DFT results

DFT (r2SCAN) run on ZrPdPb (10-13) (P63/mmc, #194) finished: surface energy γ = 1.10 J/m²
PBEsol+DMFT at 600 K with U = 5 eV and a fixed double counting run on CaNi2H2 (I4/mmm, #139), u: 5.0, double counting: fixed, bands: pbesol, kelvin: 600 finished: smaller of the magnetic-ion shares of the valence and conduction band edge states in DMFT, taken as 0 when no gap exists or a wide band sets it = 0.00 %
DFT (r2SCAN) run on Sr3Ga2Sn4 (C2/m, #12) finished: elastic stiffness constant C11 = 51.6 GPa, elastic stiffness constant C12 = 37.4 GPa, elastic stiffness constant C13 = 19.9 GPa, elastic stiffness constant C22 = 84.7 GPa, elastic stiffness constant C23 = 21.8 GPa, elastic stiffness constant C33 = 78.1 GPa
HSE12 run on Cu2PbGeS2Se2 (C2) finished: theoretical band-gap energy = 1.99 eV
SevenNet-0+D3(BJ) (machine-learned potential) run on Ba5BiPO2 (Cm) finished: V/N = 32.7 Å³ per atom
DFT (r2SCAN) run on Ca4Zn3Sn (R-3m, #166) finished: optical absorption per unit volume of a small spherical particle in water between 400 and 700 nm = 27 μm²/μm³, optical absorption per unit volume of a small spherical particle in water between 700 and 1350 nm = 8.1 μm²/μm³
DFT (r2SCAN) run on TaV2B4 (Immm) finished: optical absorption per unit volume of a small spherical particle in water between 400 and 700 nm = 15 μm²/μm³, optical absorption per unit volume of a small spherical particle in water between 700 and 1350 nm = 4.9 μm²/μm³
r²SCAN+rVV10 run on K2SnAs2Se6 (P-3) finished: convex hull distance ΔE_hull = 0.0 meV atom⁻¹, cohesive energy per atom = 3.18 eV atom⁻¹, crystal density = 4.32 g/cc, SOC-corrected formation energy = -0.660 eV atom⁻¹
r²SCAN+rVV10 run on C6H6CeNO8S (P-1) finished: electron effective mass along a direction 6° from [001] = 5.3 m_e, me* (15° from [1−10]) = 29 m_e
DFT-LDA run on LaY2Cd (P4/mmm, #123) finished: V/N = 27.4 Å³ per atom
r²SCAN+rVV10 run on amorphous Ge16As11Se73 (remark: a learned potential made the glass) finished: site-averaged As Born charge = 1.67 e, site-averaged Ge Born charge = 2.40 e, site-averaged Se Born charge = -0.79 e
DFT (r2SCAN) run on LaTaCo (P4/nmm, #129) finished: ΔEf = -0.03 eV atom⁻¹
r²SCAN+DMFT at 600 K with a fixed double counting run on Mn3FeSi4 (R3, #146), double counting: fixed, bands: r2scan, kelvin: 600 finished: smaller of the magnetic-ion shares of the valence and conduction band edge states in DMFT, taken as 0 when no gap exists or a wide band sets it = 0.00 %, mean persistent Fe moment (DMFT) = 0.28 μB
rVV10 run on manganese phosphorus triselenide (MnPSe3) (R-3, #148) finished: ΔEf = -0.20 eV atom⁻¹
DFT (r2SCAN) run on Mg2Zn7 (R-3m), (01-15) surface finished: surface energy γ = 0.92 J/m²
DFT (PBEsol) run on CuAl2-type Ta2Ni (I4/mcm), Ti substituting for Ni, 1 in 8 finished: energy of substitution = 1.87 eV
r²SCAN+rVV10 run on beryllium sulfide (BeS) (P42/mnm, #136) finished: shear modulus G = 48 GPa, elastic modulus (E) = 122 GPa
DFT (PBEsol) run on KTlS5 (Cm) finished: hole conductivity effective mass (directional harmonic mean) = 1.358 m_e, VRH shear modulus G = 7.38 GPa, VRH Young's modulus = 18.29 GPa, Poisson's ratio (Voigt–Reuss–Hill average) = 0.239, longitudinal sound velocity vl (polycrystalline) = 2.409 km/s
r²SCAN with HSE06's opening run on amorphous SiO2/largely crystalline HfO2 with an oxide layer of 75% Ge and 25% Dy (remark: a learned potential made the glass; 4f levels left out) finished: theoretical slab band gap = 4.823 eV
HSE12s+SOC run on GaGeSb (P-3m1, #164) finished: DOS within ~0.2 eV of EF = 0.027 states/eV per atom
r²SCAN+rVV10 with HSE06 band edges run on CuAlTe2(001) (I-42d) covered by CdSnAs2(100) (I-42d), fit 2 (remark: not checked against measurements) finished: valence band step from CuAlTe2 to CdSnAs2 = -0.11 eV, conduction band step from CuAlTe2 to CdSnAs2 = -2.03 eV
r²SCAN+rVV10 shifted to the HSE06 gap run on Cs4Pm3YS8 (R-3m, #166) finished: RI at 589 nm (polarization ⊥ c) = 2.32, refractive index at 589 nm for light polarized along c = 2.23
r²SCAN+rVV10 run on K2Y2ZrSe6 (C2/m, #12) finished: electron effective mass = 0.74 m_e
DFT (PBEsol) run on FeAl (Pm-3m) finished: cell parameter a = 2.845 angstrom, crystal density = 5.971 g/cc, average nearest-neighbor distance = 2.464 angstrom, minimum first-shell distance around Al = 2.464 angstrom, maximum first-shell bond length around aluminum = 2.464 angstrom; vs experiment: a = 2.91 Å (B2), density = 5.56 g/cm³
MS0 run on VS2 (R-3m) (remark: not the ground state; doubtful) finished: DOS within ~0.2 eV of EF = 0.705 states/eV per atom, ⟨vF⟩ = 3.167 10⁵ m/s
r²SCAN+U shifted to the HSE06 gap run on CoRuAsO6 (P-31c, #163) finished: theoretical absorption onset relative to the band gap = 0.11 eV, photon energy hν at the 10 per micron onset of direct absorption = 2.31 eV, absorption coefficient at 589 nm from direct transitions = 4.6 per μm, ideal PCE at 0.5 μm absorber thickness (direct transitions only) = 21.8 %
DFT (r2SCAN) run on NaAgMoO4 (Pnma, #62) finished: convex hull distance ΔE_hull = 3 meV atom⁻¹, cohesive energy per atom = 4.77 eV atom⁻¹, crystal density = 4.74 g/cc
hybrid DFT (HSE06) run on MgNi2O3(O2) (Cmcm, #63) finished: largest sphere-integrated Ni moment magnitude = 1.40 μB, largest sphere-integrated O moment magnitude = 0.37 μB
DFT (PBEsol) run on A15 Nb3Au, Nb-site Li, 1 in 24 finished: DOS within ~0.4 eV of EF = 1.046 states/eV per atom
revTPSS run on YbCu2 (P63/mmc, #194), Cu-site Au (site 2 of 2), 12.5% Au (remark: doubtful: the average over energy may be far from the value at the Fermi level itself, and can even change the other way) finished: DOS within ~0.4 eV of EF = 0.478 states/eV per atom
HSE06 with spin–orbit coupling run on Sr4Hf3TiO12 (P-1, #2), electrons in the conduction band finished: peak τ-scaled power factor σS²/τ at 300 K = 7.1 ×10¹⁰ W/(m K² s), peak τ-scaled power factor σS²/τ at 600 K = 13 ×10¹⁰ W/(m K² s), peak τ-scaled power factor σS²/τ at 900 K = 20 ×10¹⁰ W/(m K² s)
r²SCAN+rVV10 with HSE06 band edges run on P-3m1 La2O3(0001) on R-3m BaSiF6(11-20) finished: valence band step from BaSiF6 to La2O3 = 4.08 eV, conduction band step from BaSiF6 to La2O3 = -0.96 eV